Simulation summary

Hf3TaN2 (P-3m1) by r2SCAN meta-GGA → bulk modulus 218 GPa
Ba$_3$SiS$_5$ (Pnma) by r2SCAN meta-GGA → bulk modulus 43 GPa
MnNi6Sn (P4/mmm) by SevenNet-l3i5 (machine-learned potential) → bulk modulus 170 GPa
Co$_3$O$_2$(BO$_3$) (Pbam) by r²SCAN+U → bulk modulus 188 GPa
ScAl3C3 (R3m) by r2SCAN meta-GGA → bulk modulus 174 GPa
LaBiSnO$_6$ (P$\bar{3}$1c) by r2SCAN meta-GGA → bulk modulus 128 GPa
V$_2$CSn MAX phase (P6$_3$/mmc) by HSE06 hybrid DFT → bulk modulus 151 GPa
La$_2$AgSi$_2$ (C2/m) by r2SCAN meta-GGA → bulk modulus 71 GPa
YIrH$_6$ (P3$_2$21) by r2SCAN meta-GGA → bulk modulus 69 GPa
MgPt3Ga2 (P6/mmm) by r2SCAN meta-GGA → bulk modulus 151 GPa
Ti$_2$ZnC MAX phase by r2SCAN meta-GGA → bulk modulus 133 GPa
Ge$_8$SnSi (Cm) by GFN1-xTB (tight binding) → bulk modulus 70 GPa
Fe$_2$GaO$_4$ (C2/c) by r²SCAN+U → bulk modulus 197 GPa
Pb$_3$SeTe$_2$ (P$\bar{3}$m1) by r2SCAN meta-GGA → bulk modulus 45 GPa
hcp titanium by r2SCAN meta-GGA → bulk modulus 117 GPa [lab value: bulk modulus = 110 GPa (polycrystal, 99.0% Ti, annealed bar)]
SrPd$_3$Si$_2$ (Imma) by r2SCAN meta-GGA → bulk modulus 122 GPa
Li$_2$Mn$_2$GeO$_5$ (Pnma) by r2SCAN meta-GGA → bulk modulus 87 GPa
C17H13CuN3O6 (C2) by r²SCAN+rVV10 → bulk modulus 23 GPa
Sc3Ag2Sn (Cmmm) by r2SCAN meta-GGA → bulk modulus 83 GPa
Ti$_4$MoAl$_3$ (P4/mmm) by SevenNet-l3i5 (machine-learned potential) → bulk modulus 120 GPa
MnSb$_3$(PO$_4$)$_6$ (P1) by r²SCAN+U → bulk modulus 72 GPa
Cu3NiF6 (P-1) by r²SCAN+U → bulk modulus 41 GPa
Ti$_3$AlO (Cmcm) by r2SCAN meta-GGA → bulk modulus 155 GPa
BeMnF6 (C2) by r2SCAN meta-GGA → bulk modulus 33 GPa
Mg2Zr2Au2AgZn (P-4m2) by DFT (PBEsol) → bulk modulus 115 GPa
MgO (Pm-3m), at 12 GPa by AFQMC → bulk modulus 205 GPa [lab value: MgO (phase not stated): bulk modulus = 156 GPa (isothermal, Murnaghan fit to 94.1 GPa, diamond anvil compression)]
ScRhF$_6$ (R$\bar{3}$) by r2SCAN meta-GGA → bulk modulus 27 GPa
Pt$_2$NiCoAl$_6$ (P3m1) by MACE-MPA-0 (machine-learned potential) → bulk modulus 153 GPa
HgGe$_3$Si$_4$As$_2$ (P$\bar{3}$m1) by r²SCAN+rVV10 → bulk modulus 43 GPa
Ni9MnO10 (C2/m) by r²SCAN+U → bulk modulus 206 GPa
GaGeSe (R$\bar{3}$m) by r²SCAN+rVV10 → bulk modulus 38 GPa
CaScMg$_6$ (P4/mmm) by r2SCAN meta-GGA → bulk modulus 37 GPa